First-principles data

r2SCAN+rVV10 gives F<sub>6</sub>Hg<sub>2</sub>U (#162) a DOS at E<sub>F</sub> with SOC of 0.29 per eV per atom.
r²SCAN predicts that Sc4IrCu2Ga (R-3m) has a DOS at E<sub>F</sub> with SOC of 0.52 per eV per atom.
r²SCAN gives Ga<sub>3</sub>La<sub>2</sub>Pt<sub>4</sub>Rh (#115) a DOS at E<sub>F</sub> with SOC of 0.65 per eV per atom.
r²SCAN predicts that SrIrGa (P-6m2) has a DOS at E<sub>F</sub> with SOC of 0.40 per eV per atom.
r²SCAN predicts that C<sub>2</sub>Nb<sub>4</sub>SeSn (#187) has a DOS at E<sub>F</sub> with SOC of 0.39 per eV per atom.
r²SCAN predicts that In<sub>4</sub>PbSr<sub>3</sub> (#63) has a DOS at E<sub>F</sub> with SOC of 0.20 per eV per atom.
r2SCAN+rVV10 gives Ag<sub>4</sub>Cl<sub>8</sub>Hg (#2) a DOS at E<sub>F</sub> with SOC of 0.42 per eV per atom.
r²SCAN gives Sb<sub>2</sub>Ti<sub>5</sub>V (#115) a DOS at E<sub>F</sub> with SOC of 1.06 per eV per atom.
r²SCAN predicts that Au<sub>3</sub>La<sub>2</sub>Pd (#25) has a DOS at E<sub>F</sub> with SOC of 0.64 per eV per atom.
r²SCAN gives BaPt<sub>2</sub>Zn<sub>2</sub> (#139) a DOS at E<sub>F</sub> with SOC of 0.37 per eV per atom.
r²SCAN predicts that Pb<sub>3</sub>Pu<sub>5</sub> (#140) has a DOS at E<sub>F</sub> with SOC of 1.48 per eV per atom.
r²SCAN gives AuPd<sub>5</sub>Si (#123) a DOS at E<sub>F</sub> with SOC of 0.35 per eV per atom.
r²SCAN gives HfAuAl (P-62m) a DOS at E<sub>F</sub> with SOC of 0.31 per eV per atom.
r²SCAN predicts that AlAu<sub>3</sub>Cu<sub>2</sub> (#65) has a DOS at E<sub>F</sub> with SOC of 0.27 per eV per atom.
r²SCAN predicts that ordered Hf<sub>0.5</sub>Zr<sub>0.5</sub> (#187) has a DOS at E<sub>F</sub> with SOC of 0.69 per eV per atom and an E<sub>coh</sub> (SOC) of 5.80 eV/atom.
r²SCAN gives Cd<sub>3</sub>Sn<sub>3</sub>Th<sub>2</sub> (#47) a DOS at E<sub>F</sub> with SOC of 0.56 per eV per atom.